At the DFT-PBEsol level, Mn$_{3}$CuO$_{4}$ (#69) shows a volume of the conventional unit cell (Z = 4) of 349.7 Å³. According to DFT (r2SCAN), Cu$_{2}$ZnGeTe$_{3}$S (#8) has a volume of the conventional unit cell of 396.9 Å³ and a number of formula units Z of 2. At the DFT (r2SCAN) level, BaCePd2 (Pmmn) shows a volume of the conventional unit cell (8 atoms) of 223.6 Å³. At the DFT-PBE level, BeTiN$_{2}$ (#33) shows a volume of the conventional unit cell (16 atoms) of 156.3 Å³ and a volume per atom of 9.770 Å³.